Within r2SCAN+rVV10, BiOBrCl$_2$ [C2/m] is found to have a calculated min. direct gap of 2.03 eV.

Within anisotropic Eliashberg theory in PBEsol, LiRh$_2$P [Fm$\bar{3}$m] is found to have a superconducting critical temperature T$_c$ (anisotropic Migdal–Eliashberg) of 0.0 K.

Within PBEsol, rocksalt hafnium nitride is found to have a c$_{44}$ of 126.3 GPa, an isotropic Poisson ratio (VRH) of 0.254, a v$_L$ (polycrystal) of 6.090 km/s, a polycrystalline transverse sound velocity of 3.496 km/s and a θ$_D$ from the mean sound velocity of 514.9 K. Measurements on it find a C44 of 150 GPa (rock salt), a Poisson's ratio of 0.25 (cubic) and a Debye temperature of 421 K (B1, calorimetric, computed per mole of metal atoms, not per mole of all atoms, low-temperature specific heat).

YZrTe [I4/mmm] was studied in r2SCAN+rVV10, where its V/N equals 24.7 Å3/atom.

Within r2SCAN, MgSc$_2$C$_2$ [P$\bar{3}$m1] is found to have a density of states N(E) averaged over approximately E$_F$ ± 0.2 eV of 0.045 states/eV per atom.

A 2D sheet of Cd$_2$AsI was studied in HSE06@PBE (remark: doubtful), where its electron affinity equals 3.69 eV.

Within r2SCAN, La$_2$IrPt [P$\bar{3}$m1] is found to have a formation energy from the elements of -1.04 eV/atom.

double perovskite La$_2$MgPtO$_6$ was studied in r2SCAN, where its density equals 7.89 g cm⁻³, its energy above the convex hull of competing phases equals -61 meV atom⁻¹ and its E$_{coh}$ per atom equals 5.98 eV/atom.

Within r2SCAN+rVV10, LiBe$_2$PCl$_2$ [P$\bar{3}$m1] is found to have a formation energy from the elements of -1.21 eV/atom.

Within r2SCAN+rVV10, for the best-conducting or the mean polarisation, LiBi$_2$Sb [P4/mmm] is found to have a lowest plasmon energy for the electric field along the most conductive direction or averaged over directions of 4.77 eV.

NaUN$_2$ [I4$_1$/amd] was studied in PBE, where its density equals 8.21 g cm⁻³ and its E$_{coh}$ per atom equals 5.45 eV/atom.

B2 rubidium hydride was studied in r2SCAN+rVV10, where its pressure derivative of the average refractive index (dn/dP) equals 20.17 10⁻³ per GPa, its stress-optical constant C$_{max}$ equals 11.1 per TPa, its maximum acousto-optic figure of merit M$_2$ for longitudinal waves equals 8.20 10⁻¹⁵ s³/kg and its Brillouin figure (n⁷p²/ρv)_max equals 134.4 10⁻⁹ m² s/kg.